Computed values

Q: What does HSEsol give for Hg2ZnSe3 (P3m1)?
A: The cell volume (6 atoms) is 157.5 Å³.